DFT results

crystal  space group  case  functional  remark  result
Mg3Zn8Al  R3m  Sn_Al center, 1/4 substitution  HSE06  doubtful  D(E) averaged from about 0.4 eV below to about 0.4 eV above EF 0.227 states/eV per atom
Ca2AlO4  I4/mmm  -  r2SCAN+SOC  -  D(E) averaged from about 0.4 eV below to about 0.4 eV above EF 0.721 states/eV per atom
W5Te8  C2/m  -0.75% [001] uniaxial strain  r2SCAN  -  D(E) averaged from about 0.4 eV below to about 0.4 eV above EF 0.511 states/eV per atom; E_strained − E_unstrained 0.513 meV atom⁻¹; σ (uniaxial, tension positive) -0.936 GPa
ZrNbAg12Sb2  I4/mmm  -  vdW-DF-cx  -  D(E) averaged from about 0.4 eV below to about 0.4 eV above EF 0.683 states/eV per atom
Hf3PdCu2Zn3  P-62m  -  r2SCAN  -  D(E) averaged from about 0.4 eV below to about 0.4 eV above EF 0.635 states/eV per atom
W2N  P63/mmc  O_N center, 1/8 substitution  HSE06  -  D(E) averaged from about 0.4 eV below to about 0.4 eV above EF 0.425 states/eV per atom
LaPtAlSi2  I4mm  La_i× center, supercell of 45 atoms  PBEsol  -  D(E) averaged from about 0.4 eV below to about 0.4 eV above EF 0.375 states/eV per atom
Sc2PAs  P4/mmm  H_i× center, supercell of 32 atoms  v2-sregTM  -  D(E) averaged from about 0.4 eV below to about 0.4 eV above EF 0.151 states/eV per atom
PtAu4Ag  Cmmm  V_Ag× center, supercell of 36 atoms  r2SCAN  -  D(E) averaged from about 0.4 eV below to about 0.4 eV above EF 0.300 states/eV per atom
ScCoFeGe2  F222  -  r2SCAN  doubtful: a missing or small moment may come from starting with too little spin, or none  D(E) averaged from about 0.4 eV below to about 0.4 eV above EF 0.640 states/eV per atom
Ta2NbSnSe8  Pmm2  -  r2SCAN+rVV10  -  D(E) averaged from about 0.4 eV below to about 0.4 eV above EF 0.548 states/eV per atom
HfCoGe  Pnma  -  v2-sregTM  doubtful: the average over energy may be far from the value at the Fermi level itself, and can even change the other way  D(E) averaged from about 0.4 eV below to about 0.4 eV above EF 0.681 states/eV per atom